[r²SCAN] La2Si3 (Cmcm), (010) surface (remark: on (010), with the saddle 0.05 eV below the gas): barrier to splitting gaseous N2 in r2SCAN = 0.00 eV